{"formula": "MgYNi2P2", "sg": "P-3m1", "xc": "PBEsol", "Poisson's ratio (Hill average)": 0.293, "longitudinal speed of sound in a polycrystal [km/s]": 5.732, "transverse speed of sound in a polycrystal [km/s]": 3.101, "elastic Debye temperature [K]": 415.5}
{"formula": "vacancy-ordered double perovskite Cs2SnCl6", "xc": "AM05", "Poisson's ratio (Hill average)": 0.262, "longitudinal speed of sound in a polycrystal [km/s]": 2.152, "transverse speed of sound in a polycrystal [km/s]": 1.223, "elastic Debye temperature [K]": 125.2}
{"formula": "NaBaHgSb", "sg": "F-43m", "xc": "PBEsol", "Poisson's ratio (Hill average)": 0.317, "longitudinal speed of sound in a polycrystal [km/s]": 2.660, "transverse speed of sound in a polycrystal [km/s]": 1.378, "elastic Debye temperature [K]": 146.2}
{"formula": "La3RuPb", "sg": "Pm-3m", "xc": "PBEsol", "Poisson's ratio (Hill average)": 0.295, "longitudinal speed of sound in a polycrystal [km/s]": 3.475, "transverse speed of sound in a polycrystal [km/s]": 1.873, "elastic Debye temperature [K]": 197.6}